Calculations on InLuO<sub>3</sub> (P6<sub>3</sub>cm) (T/K = 300) with DFT (r2SCAN) yield a κ<sub>L</sub> of 9.4 W/(m·K), a monoisotopic lattice thermal conductivity of 9.4 W/(m·K), a lattice thermal conductivity at a grain size of 100 nm of 4.8 W/(m·K), a phonon thermal diffusivity D<sub>ph</sub> of 3.8 mm²/s, a heat capacity at constant volume (C<sub>v</sub>) of 2.46 MJ/(m³ K) and an anharmonic phonon linewidth as a percentage of phonon frequency (weighted by heat capacity) of 2.1.
Calculations on ordered CaSe<sub>0.8</sub>S<sub>0.2</sub> (Immm) (T/K = 600) with r2SCAN+rVV10 yield a κ<sub>L</sub> of 5.4 W/(m·K), a monoisotopic lattice thermal conductivity of 5.5 W/(m·K), a lattice thermal conductivity at a grain size of 100 nm of 3.5 W/(m·K), a phonon thermal diffusivity D<sub>ph</sub> of 3.3 mm²/s, a heat capacity at constant volume (C<sub>v</sub>) of 1.62 MJ/(m³ K) and an anharmonic phonon linewidth as a percentage of phonon frequency (weighted by heat capacity) of 2.2.
With r2SCAN+U, we obtain for MgFe(CO3)2 (P-1) (at 300 K) a κ<sub>L</sub> of 9.6 W/(m·K), a monoisotopic lattice thermal conductivity of 9.7 W/(m·K), a lattice thermal conductivity at a grain size of 100 nm of 7.6 W/(m·K), a phonon thermal diffusivity D<sub>ph</sub> of 3.6 mm²/s, a heat capacity at constant volume (C<sub>v</sub>) of 2.66 MJ/(m³ K) and an anharmonic phonon linewidth as a percentage of phonon frequency (weighted by heat capacity) of 1.3.
With r2SCAN+rVV10, we obtain for SnCdCu<sub>2</sub>Te<sub>2</sub>Se<sub>2</sub> (Fmm2) (T/K = 300) a κ<sub>L</sub> of 3.9 W/(m·K), a monoisotopic lattice thermal conductivity of 4.0 W/(m·K), a lattice thermal conductivity at a grain size of 100 nm of 2.0 W/(m·K), a phonon thermal diffusivity D<sub>ph</sub> of 2.6 mm²/s, a heat capacity at constant volume (C<sub>v</sub>) of 1.49 MJ/(m³ K) and an anharmonic phonon linewidth as a percentage of phonon frequency (weighted by heat capacity) of 3.2.
Calculations on Ac<sub>3</sub>O<sub>4</sub>I (P4/mmm) (T/K = 600) with DFT (r2SCAN) yield a κ<sub>L</sub> of 1.9 W/(m·K), a monoisotopic lattice thermal conductivity of 1.9 W/(m·K), a lattice thermal conductivity at a grain size of 100 nm of 1.6 W/(m·K), a phonon thermal diffusivity D<sub>ph</sub> of 1.1 mm²/s, a heat capacity at constant volume (C<sub>v</sub>) of 1.72 MJ/(m³ K) and an anharmonic phonon linewidth as a percentage of phonon frequency (weighted by heat capacity) of 5.0.
Calculations on BiMg<sub>2</sub>BaSb (P3m1) (T/K = 300) with r2SCAN+rVV10 yield a κ<sub>L</sub> of 5.2 W/(m·K), a monoisotopic lattice thermal conductivity of 5.3 W/(m·K), a lattice thermal conductivity at a grain size of 100 nm of 3.3 W/(m·K), a phonon thermal diffusivity D<sub>ph</sub> of 4.3 mm²/s, a heat capacity at constant volume (C<sub>v</sub>) of 1.21 MJ/(m³ K) and an anharmonic phonon linewidth as a percentage of phonon frequency (weighted by heat capacity) of 0.79.
With DFT (r2SCAN), we obtain for Y2ZnS4 (Fd-3m) (at 300 K) a κ<sub>L</sub> of 6.6 W/(m·K), a monoisotopic lattice thermal conductivity of 6.6 W/(m·K), a lattice thermal conductivity at a grain size of 100 nm of 2.9 W/(m·K), a phonon thermal diffusivity D<sub>ph</sub> of 4.1 mm²/s, a heat capacity at constant volume (C<sub>v</sub>) of 1.62 MJ/(m³ K) and an anharmonic phonon linewidth as a percentage of phonon frequency (weighted by heat capacity) of 2.1.
Calculations on Ta<sub>6</sub>Mg<sub>3</sub>O<sub>11</sub> (P-3m1) (T/K = 300) with DFT (r2SCAN) yield a κ<sub>L</sub> of 17 W/(m·K), a monoisotopic lattice thermal conductivity of 18 W/(m·K), a lattice thermal conductivity at a grain size of 100 nm of 6.9 W/(m·K), a phonon thermal diffusivity D<sub>ph</sub> of 6.4 mm²/s, a heat capacity at constant volume (C<sub>v</sub>) of 2.71 MJ/(m³ K) and an anharmonic phonon linewidth as a percentage of phonon frequency (weighted by heat capacity) of 0.88.
With DFT (r2SCAN), we obtain for ordered In<sub>0.5</sub>Ga<sub>1.5</sub>O<sub>3</sub> (Cm) (T/K = 300) a κ<sub>L</sub> of 4.0 W/(m·K), a monoisotopic lattice thermal conductivity of 4.0 W/(m·K), a lattice thermal conductivity at a grain size of 100 nm of 3.1 W/(m·K), a phonon thermal diffusivity D<sub>ph</sub> of 1.5 mm²/s, a heat capacity at constant volume (C<sub>v</sub>) of 2.68 MJ/(m³ K) and an anharmonic phonon linewidth as a percentage of phonon frequency (weighted by heat capacity) of 2.8.
Calculations on C54 TiSi<sub>2</sub> (Fddd) (T/K = 600) with DFT (r2SCAN) (remark: metallic, and in good metals electrons carry most of the heat; by r2SCAN, their part is 66 W/(m K) at 300 K; the lattice part leaves out scattering by electrons, so may be too high) yield a κ<sub>L</sub> of 14 W/(m·K), a monoisotopic lattice thermal conductivity of 14 W/(m·K), a lattice thermal conductivity at a grain size of 100 nm of 10 W/(m·K), a phonon thermal diffusivity D<sub>ph</sub> of 4.8 mm²/s, a heat capacity at constant volume (C<sub>v</sub>) of 2.85 MJ/(m³ K) and an anharmonic phonon linewidth as a percentage of phonon frequency (weighted by heat capacity) of 0.84.
Calculations on ThPbRb<sub>2</sub>Se<sub>4</sub> (P2/m) (T/K = 300) with r2SCAN+rVV10 yield an a-axis lattice thermal conductivity of 1.5 W/(m·K), a κ<sub>L</sub>,b of 1.6 W/(m·K) and a κ<sub>lat</sub> (c axis) of 1.1 W/(m·K).
With DFT (r2SCAN), we obtain for Y<sub>2</sub>CuS<sub>2</sub>O<sub>14</sub>Te<sub>2</sub> (P-1) (T/K = 600) an a-axis lattice thermal conductivity of 1.6 W/(m·K), a κ<sub>L</sub>,b of 1.1 W/(m·K) and a κ<sub>lat</sub> (c axis) of 1.2 W/(m·K).